Formula & Space group & Functional & Result \\
\hline
LiFeF$_4$ & I4$_1$md & r²SCAN+U & cell volume (Z = 4) 257.8 Å³ \\
InBNAs & P3m1 & r²SCAN & volume of the unit cell 59.81 Å³; number of atoms in the cell 4 \\